Calculated properties

RhCeGe3 in I4mm by r2SCAN meta-GGA (remark: the magnetic order is undecided) -> total spin moment 0.00 μB/formula unit